First-principles data

Compound & Symmetry & System & Method & Relative coherence contribution to the lattice thermal conductivity at 300 K (BTE, HSE06, mass of one element modified) [%] & Four-phonon scattering fraction for heat-carrying phonons at 300 K (BTE, HSE06, one element's mass changed) [%] & Λ$_{50}$% of κ$_{L}$ accumulation (300 K, BTE, HSE06, one element's mass changed) [nm] & a-axis phonon thermal conductivity κ$_{ph}$ at T = 300 K from HSE06 Boltzmann transport with one element's mass artificially changed [W/(m·K)] & BTE-calculated LTC along the b axis at 300 K using the HSE06 hybrid functional with one element assigned a different mass [W/(m·K)] & Lattice thermal conductivity along the c axis at 300 K (BTE, HSE06) with the atomic mass of one element altered [W/(m·K)] \\
\hline
zinc beryllium selenide ZnBeSe$_{2}$ & I$\bar{4}$2d, no. 122 & temperature: 300, grain: 20, mass of: Be, mass: 65.4 & Boltzmann equation in the hybrid HSE06, with Be's mass set to 65.4 & 1.29 & 9.4 & 130.9 & 18.61 & 18.61 & 17.82 \\